Calculated properties

At the r2SCAN meta-GGA level, gamma-ErH3 shows an energy above the hull (EAH) of 0.0 meV/atom, a density of states at the Fermi level of 0.006 per eV per atom, a Sommerfeld parameter γ from the bare DOS at EF of 0.060 mJ/(mol K²) and a volumetric mass density of 7.80 g/cc. Measurements on ErH3 (hexagonal, P-3c1) find a density of 7.63 g/cm³.